Computed values

Task: estimate the MACE-MPA-0 (machine-learned potential) result for ZnH₁₂TeO₉ in R3.
Answer: heat of formation -1.2 eV atom⁻¹

Task: estimate the r2SCAN+U+rVV10 result for CrH₂Cl₆ in C2/c.
Answer: heat of formation -0.8 eV atom⁻¹

Q: What does rev-vdW-DF2 give for C2GeSi5 in Pmm2?
A: The heat of formation is 0.2 eV atom⁻¹.

Q: What does DFT (PBEsol) give for Rb2InGaAs2H2 in P3m1 (1 + 1 superlattice)?
A: The heat of formation is -0.3 eV atom⁻¹.